* Cmcm TiSi2(010) on I4/mmm SnF4(001): r2SCAN+rVV10 with HSE06 band edges (remark: this method failed a lab check: a barrier's change between two metals on one substrate) electron barrier 0.153 eV, hole barrier 5.39 eV
* TlAs2O6 (space group P-31m, trigonal): r2SCAN + SOC undoped conductivity over relaxation time (900 K) 0.00091 ×10¹⁸ per Ω m s
* CdP2 (space group I4122, tetragonal): r2SCAN vibrational free energy (50 K) 42 meV/atom, vibrational free energy (100 K) 38 meV/atom, vibrational free energy (200 K) 21 meV/atom, vibrational free energy (298 K) -6 meV/atom, vibrational free energy (600 K) -128 meV/atom, vibrational free energy (1000 K) -347 meV/atom
* ScIrGaAl4 (space group P4/mmm, tetragonal), 193Ir Mössbauer spectrum: r2SCAN isomer shift against Ir metal (Ir) 0.80 mm/s
* UCu2As2 (space group P-3m1, trigonal): r2SCAN formation energy -0.56 eV per atom
* Sr2Rh4SnGe3 (space group P-4m2, tetragonal): r2SCAN nearest neighbours (Rh–Ge) 2.50 Å, nearest neighbours (Rh–Sn) 2.60 Å, nearest neighbours (Sr–Rh) 3.29 Å
* Pd8In2S (space group P4/mmm, tetragonal): r2SCAN density 10.62 g/cm³, energy above competing phases 5 meV/atom, cohesive energy 4.14 eV/atom, states at Fermi level 0.31 per eV per atom
* sodalite-type Li4Al3Si3O12Cl: r2SCAN + SOC valence spin splitting 0.00 meV, conduction spin splitting 0.00 meV
* LiCu2VSeS3 (space group Cm): r2SCAN formation energy -0.88 eV per atom
* Rh6Cu5Sb (space group Cmmm, orthorhombic): r2SCAN mean Bader basin volume (Rh) 15.5 Å³, mean Bader basin volume (Cu) 10.6 Å³, mean Bader basin volume (Sb) 14.6 Å³
* SrPd4SnP2 (space group P4/mmm, tetragonal): r2SCAN plasma frequency 4.72 eV, rms Fermi velocity 6.26 ×10⁵ m/s, resistivity times mean free path 14.1 ×10⁻¹⁶ Ω m², lowest plasma frequency 3.99 eV, highest plasma frequency 5.05 eV, resistivity times mean free path along best axis 12.3 ×10⁻¹⁶ Ω m²
* RuPt4 (space group R-3m, rhombohedral): PBEsol lowest optical phonon at the zone centre (negative if imaginary) 47.53 cm⁻¹
* SrTiO3 (space group R-3c, rhombohedral), electrons in the conduction band: HSE06 + SOC Seebeck coefficient at 900 K (doping 1e+18 per cm³) -751 μV/K, Seebeck coefficient at 900 K (doping 1e+19 per cm³) -552 μV/K, Seebeck coefficient at 900 K (doping 1e+20 per cm³) -356 μV/K, Seebeck coefficient at 900 K (doping 1e+21 per cm³) -169 μV/K
* AcBiOSe2 (space group P4/nmm): HSE06 computed band gap 1.03 eV
* Ba2YCu2InO7 (space group P4/mmm): r2SCAN+U energy above hull 58 meV/atom, density 6.46 g/cm³
* RbH2I3O9 (space group P1, triclinic): r2SCAN shifted to the HSE06 gap onset of direct absorption at 1 per μm 4.85 eV, computed onset above band gap 0.01 eV, onset of direct absorption at 10 per μm 4.93 eV, direct absorption at 589 nm 0.00 per μm, efficiency of an ideal solar cell 0.5 μm thick by direct absorption 0.0 %